Computed values

Zn$_{2}$SiO$_{4}$ phase IV
functional: r2SCAN
cell volume V (Z = 8): 644.6 Å³

Al$_{2}$Cr$_{5}$Ti (P$\bar{4}$m2)
functional: OFR2
cell volume V (Z = 1): 98.57 Å³